First-principles data

formula	symmetry	case	functional	remark	result
amorphous HfSiO4	-	interstitial Fe, mean over sites	HSE	this method failed its lab check; a learned potential made the glass	triple donor level (2+/3+) above E$_v$ 0.79 eV; triple donor level (2+/3+) below E$_c$ 5.15 eV; double donor level (1+/2+) above E$_v$ 3.96 eV; double donor level (1+/2+) below E$_c$ 1.98 eV; donor level (0/1+) above E$_v$ 5.10 eV; donor level (0/1+) below E$_c$ 0.84 eV
F$_4$Ti	Pnma, #62	Ta substituting for Ti, 4c site (0.07, 0.25, 0.14)	r²SCAN+rVV10 with HSE06 band edges	further charges may be stable; Its formation energy is below zero at every Fermi level, so either the crystal takes up this defect in bulk, or a competing phase that would limit it isn't listed	donor level (0/1+) above E$_v$ 4.81 eV; donor level (0/1+) below E$_c$ 1.65 eV